Simulation summary

formula, space group, theory, volume per atom [Å³/atom]
La₅V₃O₇S₆, Pmmn, r²SCAN, 17